{"formula": "Y₂Ni₃MnGe₄", "sg": "P4̄m2, #115", "case": "(001) biaxial strain, ε = -1.6%", "xc": "PBEsol+DMFT", "max. long-lived d moment (PM state) [μ_B]": 2.886, "maximum short-time (τ = 0) d-shell moment [μ_B]": 3.214}
{"formula": "RhCu₇", "sg": "P2/m, #10", "xc": "PBEsol+DMFT", "max. long-lived d moment (PM state) [μ_B]": 0.145, "maximum short-time (τ = 0) d-shell moment [μ_B]": 1.135, "effective mass enhancement": 1.112}
{"formula": "CoPb₂I₆", "sg": "C2/m, #12", "xc": "PBEsol+DMFT", "max. long-lived d moment (PM state) [μ_B]": 2.959, "maximum short-time (τ = 0) d-shell moment [μ_B]": 2.968}
{"formula": "MgFe₂", "sg": "Fd3̄m, #227", "case": "neutral Fe on the Mg site, 24-atom supercell", "xc": "PBEsol+DMFT", "max. long-lived d moment (PM state) [μ_B]": 2.642, "maximum short-time (τ = 0) d-shell moment [μ_B]": 2.816}
{"formula": "Ti₆Ga₂C", "sg": "P4/mmm, #123", "xc": "PBEsol+DMFT", "max. long-lived d moment (PM state) [μ_B]": 0.343, "maximum short-time (τ = 0) d-shell moment [μ_B]": 1.678}
{"formula": "VNbCN", "sg": "C2/m", "xc": "PBEsol+DMFT", "max. long-lived d moment (PM state) [μ_B]": 0.210, "maximum short-time (τ = 0) d-shell moment [μ_B]": 1.775, "effective mass enhancement": 1.251}
{"formula": "BaTi₂AlO₆", "sg": "Cm, #8", "case": "uniaxial [001] strain of -1%", "xc": "PBEsol+DMFT", "max. long-lived d moment (PM state) [μ_B]": 0.982, "maximum short-time (τ = 0) d-shell moment [μ_B]": 1.385}
{"formula": "K₂ScRuO₆", "sg": "Fm3̄m, #225", "case": "Ba dopant on a K site, site fraction 1/8", "xc": "PBEsol+DMFT", "max. long-lived d moment (PM state) [μ_B]": 0.481, "maximum short-time (τ = 0) d-shell moment [μ_B]": 1.761}
{"formula": "CrV₃P₄", "sg": "Pm, #6", "case": "(001) biaxial strain, ε = -1%", "xc": "PBEsol+DMFT", "max. long-lived d moment (PM state) [μ_B]": 0.319, "maximum short-time (τ = 0) d-shell moment [μ_B]": 1.978, "effective mass enhancement": 1.318}
{"formula": "Al₄Co₅", "sg": "I4/mmm, #139", "case": "at the lattice parameters of Fe₄Co₅", "xc": "PBEsol+DMFT", "max. long-lived d moment (PM state) [μ_B]": 0.506, "maximum short-time (τ = 0) d-shell moment [μ_B]": 1.469, "effective mass enhancement": 1.974}
{"formula": "Ta₄CoP", "sg": "P4/mcc, #124", "xc": "PBEsol+DMFT", "max. long-lived d moment (PM state) [μ_B]": 0.072, "maximum short-time (τ = 0) d-shell moment [μ_B]": 1.447}
{"formula": "Sr₂CuP₂O₈", "sg": "C2/m, #12", "case": "(0 0 1) facet, thickness t = 12.6 Å", "xc": "PBEsol+DMFT", "remark": "not the ground state", "max. long-lived d moment (PM state) [μ_B]": 0.856, "maximum short-time (τ = 0) d-shell moment [μ_B]": 0.937}
{"formula": "Fe₅Ga₂Ge", "sg": "I4/mmm, #139", "case": "at the lattice parameters of Fe₅Si₂Ge", "xc": "PBEsol+DMFT", "max. long-lived d moment (PM state) [μ_B]": 2.194, "maximum short-time (τ = 0) d-shell moment [μ_B]": 2.507}
{"formula": "Nb₃CuAu₂Zn₆", "sg": "Cmmm, #65", "xc": "PBEsol+DMFT", "max. long-lived d moment (PM state) [μ_B]": 0.148, "maximum short-time (τ = 0) d-shell moment [μ_B]": 1.762, "effective mass enhancement": 1.099}
{"formula": "TiNi₂Si₆", "sg": "P3̄m1, #164", "xc": "PBEsol+DMFT", "max. long-lived d moment (PM state) [μ_B]": 0.160, "maximum short-time (τ = 0) d-shell moment [μ_B]": 1.647, "effective mass enhancement": 1.098}
{"formula": "Pt₃Ni", "sg": "I4/mmm, #139", "case": "(1 0 0) facet, thickness t = 7.7 Å", "xc": "PBEsol+DMFT", "max. long-lived d moment (PM state) [μ_B]": 0.591, "maximum short-time (τ = 0) d-shell moment [μ_B]": 1.062, "effective mass enhancement": 1.568}
{"formula": "Co₅Ga₃", "sg": "Cmmm, #65", "xc": "PBEsol+DMFT", "max. long-lived d moment (PM state) [μ_B]": 1.623, "maximum short-time (τ = 0) d-shell moment [μ_B]": 1.868, "effective mass enhancement": 4.872}
{"formula": "Nb₂FeGa₃", "sg": "P6₃/mmc, #194", "case": "(101̄0) facet, thickness t = 4.4 Å", "xc": "PBEsol+DMFT", "max. long-lived d moment (PM state) [μ_B]": 1.179, "maximum short-time (τ = 0) d-shell moment [μ_B]": 2.047, "effective mass enhancement": 2.161}
{"formula": "PdAlTe₄", "sg": "C2/m, #12", "xc": "PBEsol+DMFT", "max. long-lived d moment (PM state) [μ_B]": 0.009, "maximum short-time (τ = 0) d-shell moment [μ_B]": 0.824, "effective mass enhancement": 1.004}
{"formula": "NbMoAs₂", "sg": "Pc, #7", "xc": "PBEsol+DMFT", "max. long-lived d moment (PM state) [μ_B]": 0.135, "maximum short-time (τ = 0) d-shell moment [μ_B]": 1.772, "effective mass enhancement": 1.117}
{"formula": "YNiZn₄", "sg": "P6̄m2, #187", "xc": "PBEsol+DMFT", "max. long-lived d moment (PM state) [μ_B]": 0.063, "maximum short-time (τ = 0) d-shell moment [μ_B]": 0.935, "effective mass enhancement": 1.101}
{"formula": "Hf₃Nb₄N₇", "sg": "C2/m, #12", "xc": "PBEsol+DMFT", "max. long-lived d moment (PM state) [μ_B]": 0.096, "maximum short-time (τ = 0) d-shell moment [μ_B]": 1.584, "effective mass enhancement": 1.075}
{"formula": "TiAlCu₃", "sg": "R3̄m, #166", "case": "R3̄m site ordering, fraction of unlike pairs = 37%", "xc": "PBEsol+DMFT", "max. long-lived d moment (PM state) [μ_B]": 0.240, "maximum short-time (τ = 0) d-shell moment [μ_B]": 1.695, "effective mass enhancement": 1.171}
{"formula": "MnPd₉Au₂", "sg": "P4/mmm, #123", "xc": "PBEsol+DMFT", "max. long-lived d moment (PM state) [μ_B]": 4.203, "maximum short-time (τ = 0) d-shell moment [μ_B]": 4.276}